- InB₅N₆ [P3m1]: PBE+D3(BJ) unit cell volume (Z = 1) 127.9 Å³, volume per atom 10.65 Å³
- Zr4HfVN6 [C2/m]: PET-OMat-S (machine-learned potential) unit cell volume 313.9 Å³, number of atoms in the cell 24
- BaMgAuGe₂ [F222]: PBEsol (remark: doubtful: it relaxed to a cell whose proportions differ from the given one's by over 8%) unit-cell volume 453.1 Å³, number of formula units Z 4
- GaAl₂N₃ [Imm2]: r2SCAN volume of the conventional unit cell 128.9 Å³, number of atoms in the cell 12, volume per atom 10.74 Å³
- Fe₃Co₂NiGe₃ [Amm2]: r2SCAN+rVV10 unit-cell volume (Z = 2) 221.5 Å³, volume per atom 12.30 Å³
- Rb₂AgLaBr₆ [Fm3̄m]: HSE06 unit cell volume (Z = 4) 1535 Å³
- Na2MgCd [P63/mmc]: LDA volume of the conventional unit cell (8 atoms) 205.7 Å³, volume per atom 25.71 Å³
- CuAlO2 [P4/mmm]: PBE+D3(BJ) cell volume V (Z = 1) 41.97 Å³
- Lu3AlO [Pm-3m]: r2SCAN unit-cell volume (5 atoms) 96.47 Å³, volume per atom 19.29 Å³
- Hf9Ta7N24 [P-1]: r2SCAN conventional cell volume (40 atoms) 488.4 Å³, volume per atom 12.21 Å³
- Hf₂PtSi₂ [Immm]: PET-OMat-S (machine-learned potential) unit cell volume (Z = 2) 167.0 Å³, volume per atom 16.70 Å³
- Sc₄TiVPt₆ [C2/m]: r2SCAN volume of the unit cell 404.8 Å³, number of atoms in the cell 24